DFT results

[DFT-r2SCAN] KBO2 [I-42d]: magnetic moment = 0.00 μB/formula unit
[PBE0] LuCdF5 [C2/c]: total spin moment = 0.00 μB/formula unit